r2SCAN+rVV10 gives KNaPo₅ [Cm] a worst-axis ρ0λ of 383 ×10⁻¹⁶ Ω m².
r2SCAN + SOC gives valence-band holes in BiSb₃S₆ [P2₁/m] (remark: The undoped crystal's own electrons and holes change the coefficient by 10 μV/K or more up to 10¹⁹ per cm³ at 900 K, and the second set's often at heavier doping and lower temperature too. Those values hang on the gap, and on giving electrons and holes the same relaxation time. r2SCAN usually makes a gap too narrow. HSE06 gives these bands a gap of 1.24 eV) a peak thermoelectric power factor per relaxation time at 300 K of 7.1 ×10¹⁰ W/(m K² s), a peak thermoelectric power factor per relaxation time at 600 K of 12 ×10¹⁰ W/(m K² s) and a peak thermoelectric power factor per relaxation time at 900 K of 15 ×10¹⁰ W/(m K² s).
HSE12s gives PbMnWO₆ [P312] (UUDD spin arrangement) a total magnetic moment per atom of 0.00 μ_B/atom.
r2SCAN gives BeZn₃Te₄ [P4̄m2] an atomic volume of 27.0 Å³/atom.
r2SCAN gives ZrPt₇Ge₂ [I4/mmm] a n(Zr 4d) per atom summed over filled states of 2.9, a normalized first moment of the occupied Zr 4d projected density of states about EF of -3.93 eV, a n(Pt 5d) per atom summed over filled states of 9.0, a normalized first moment of the occupied Pt 5d projected density of states about EF of -3.78 eV, a n(Ge 4s) per atom summed over filled states of 1.4 and a normalized first moment of the occupied Ge 4s projected density of states about EF of -10.19 eV.
HSE06 predicts that the vacancy-phosphorus pair (Va_Cd–P_Te) in CdTe (remark: the host may rearrange around P_Te–v_Cd(0); the host may rearrange around P_Te–v_Cd(-1); P_Te–v_Cd can rearrange into a lower defect) has a metastable (0/−1) level relative to the valence band maximum of 0.49 eV and a metastable (0/−1) level's depth below the conduction band minimum of 1.02 eV.
r2SCAN0 predicts that Li₂BaS₂ [I4/mmm] has a calculated smallest direct gap of 3.906 eV.
r2SCAN predicts that YAu₂(SO₄)₄ [C2/m] has a n(Y 4d) per atom summed over filled states of 1.1, an Y 4d-band center vs. VBM (occupied states) of -6.45 eV, a n(Au 5d) per atom summed over filled states of 9.1, an Au 5d-band center vs. VBM (occupied states) of -4.11 eV, a n(S 3p) per atom summed over filled states of 1.2 and a S 3p-band center vs. VBM (occupied states) of -7.85 eV.